Simulation summary

| Compound | Symmetry | Theory | Result |
|---|---|---|---|
| ScCoNiSn | F-43m | DFT-r2SCAN | shear modulus 77.4 GPa; Young's modulus of elasticity 195 GPa; Poisson's coefficient ν 0.26; crystal density 7.69 g cm⁻³; bulk modulus (K) 133 GPa; universal anisotropic index 0.45 |
| La2Mg4PtAu | Amm2 | DFT-r2SCAN | shear modulus 28.1 GPa; Young's modulus of elasticity 72.8 GPa; Poisson's coefficient ν 0.30; crystal density 6.61 g cm⁻³; bulk modulus (K) 59.1 GPa; universal anisotropic index 0.87 |
| Nb3Co6Si2 | Im-3m | DFT-r2SCAN | shear modulus 132 GPa; Young's modulus of elasticity 325 GPa; Poisson's coefficient ν 0.23; crystal density 8.39 g cm⁻³; bulk modulus (K) 204 GPa; universal anisotropic index 0.33 |
| LaY2Ni4Ga2 | C2/m | DFT-r2SCAN | shear modulus 33.1 GPa; Young's modulus of elasticity 89.2 GPa; Poisson's coefficient ν 0.35; crystal density 6.97 g cm⁻³; bulk modulus (K) 97.9 GPa; universal anisotropic index 1.2 |
| Sc7Sn3C2 | Cmmm | DFT-r2SCAN | shear modulus 53.2 GPa; Young's modulus of elasticity 133 GPa; Poisson's coefficient ν 0.25; crystal density 4.97 g cm⁻³; bulk modulus (K) 88.2 GPa |
| Rh3PtZn4 | P4/mmm | DFT-r2SCAN | shear modulus 81.4 GPa; Young's modulus of elasticity 215 GPa; Poisson's coefficient ν 0.32; crystal density 11.8 g cm⁻³; bulk modulus (K) 198 GPa; universal anisotropic index 0.71 |
| HfPd6Te | P4/mmm | DFT-r2SCAN | shear modulus 47.7 GPa; Young's modulus of elasticity 130 GPa; Poisson's coefficient ν 0.36; crystal density 12 g cm⁻³; bulk modulus (K) 155 GPa; universal anisotropic index 0.38 |
| Y3NiZn3Ge2 | P-62m | DFT-r2SCAN | shear modulus 54 GPa; Young's modulus of elasticity 135 GPa |
| CaPb4Se5 | R-3m | r²SCAN+rVV10 | shear modulus 31 GPa; Young's modulus of elasticity 77 GPa |
| Eu2H3Cl | P-3m1 | DFT-r2SCAN | shear modulus 28.1 GPa; Young's modulus of elasticity 69.4 GPa; Poisson's coefficient ν 0.24; crystal density 6.01 g cm⁻³; bulk modulus (K) 43.4 GPa; universal anisotropic index 0.70 |
| AgUBr6 | C2 | r²SCAN+rVV10 | shear modulus 8 GPa; Young's modulus of elasticity 21 GPa |
| ZnIn2SnP4 | I-4 | r²SCAN+rVV10 | shear modulus 38 GPa; Young's modulus of elasticity 98 GPa |
| Ag2Cr2O7 | P-1 | DFT-r2SCAN | shear modulus 14 GPa; Young's modulus of elasticity 39 GPa |
| MnCo3Ga2 | Cmmm | DFT-r2SCAN | shear modulus 91 GPa; Young's modulus of elasticity 231 GPa |
| Ba8NSe3S3 | R-3m | r²SCAN+rVV10 | shear modulus 22.1 GPa; Young's modulus of elasticity 56.0 GPa; Poisson's coefficient ν 0.27; crystal density 4.52 g cm⁻³; bulk modulus (K) 40.1 GPa; universal anisotropic index 0.75 |
| Fe3Co | P4/nmm | DFT-r2SCAN | shear modulus 87.7 GPa; Young's modulus of elasticity 228 GPa; Poisson's coefficient ν 0.30; crystal density 8.14 g cm⁻³; bulk modulus (K) 188 GPa; universal anisotropic index 0.79 |
| VNi2Pd | I4/mmm | DFT-r2SCAN | shear modulus 88.4 GPa; Young's modulus of elasticity 233 GPa; Poisson's coefficient ν 0.32; crystal density 9.43 g cm⁻³; bulk modulus (K) 214 GPa; universal anisotropic index 1.2 |
| Ag11V6O26 | P-1 | r²SCAN+U | shear modulus 23 GPa; Young's modulus of elasticity 61 GPa |
| TiVGaC | P-3m1 | DFT-r2SCAN | shear modulus 129 GPa; Young's modulus of elasticity 308.5 GPa |
| YNi3Si2 | P6/mmm | DFT-r2SCAN | shear modulus 84 GPa; Young's modulus of elasticity 216 GPa |
| Ba2Cu3InGe4 | P-4m2 | DFT-r2SCAN | shear modulus 37.6 GPa; Young's modulus of elasticity 94.8 GPa; Poisson's coefficient ν 0.26; crystal density 6.81 g cm⁻³; bulk modulus (K) 66.3 GPa; universal anisotropic index 0.46 |
| La2RhGa | P21/m | DFT-r2SCAN | shear modulus 13.7 GPa; Young's modulus of elasticity 38.0 GPa; Poisson's coefficient ν 0.38; crystal density 7.13 g cm⁻³; bulk modulus (K) 51.9 GPa; universal anisotropic index 1.4 |
| Ti2AuGa2 | P4/mbm | DFT-r2SCAN | shear modulus 85.7 GPa; Young's modulus of elasticity 212 GPa; Poisson's coefficient ν 0.24; crystal density 8.81 g cm⁻³; bulk modulus (K) 133 GPa; universal anisotropic index 0.27 |
| Hf6PtSn2 | P-62m | DFT-r2SCAN | shear modulus 63.9 GPa; Young's modulus of elasticity 165 GPa; Poisson's coefficient ν 0.29; crystal density 13 g cm⁻³; bulk modulus (K) 132 GPa; universal anisotropic index 0.72 |
| MoNiAs | P-62m | DFT-r2SCAN | shear modulus 82.0 GPa; Young's modulus of elasticity 219 GPa; Poisson's coefficient ν 0.34; crystal density 9.51 g cm⁻³; bulk modulus (K) 223 GPa; universal anisotropic index 0.04 |
| RhPdSn4 | P4/mmm | DFT-r2SCAN | shear modulus 32.4 GPa; Young's modulus of elasticity 87.7 GPa; Poisson's coefficient ν 0.35; crystal density 8.65 g cm⁻³; bulk modulus (K) 99.6 GPa; universal anisotropic index 0.01 |
| Y3Al2Sn4 | C2/m | DFT-r2SCAN | shear modulus 35.0 GPa; Young's modulus of elasticity 87.8 GPa; Poisson's coefficient ν 0.26; crystal density 5.76 g cm⁻³; bulk modulus (K) 58.5 GPa; universal anisotropic index 1.0 |
| Na2H(BH4) | R3m | DFT-r2SCAN | shear modulus 11 GPa; Young's modulus of elasticity 27 GPa |
| Pd2Si3 | P63/mmc | DFT-r2SCAN | shear modulus 39 GPa |
| HfOS | P213 | DFT-r2SCAN | shear modulus 65 GPa; Young's modulus of elasticity 170 GPa |
| BaMn2Si2O7 | C2/c | r²SCAN+U | shear modulus 33 GPa; Young's modulus of elasticity 85 GPa |
| Sr3Al2O5Cl2 | P212121 | DFT-r2SCAN | shear modulus 38.6 GPa; Young's modulus of elasticity 101 GPa; Poisson's coefficient ν 0.31; crystal density 3.71 g cm⁻³; bulk modulus (K) 86.4 GPa; universal anisotropic index 0.03 |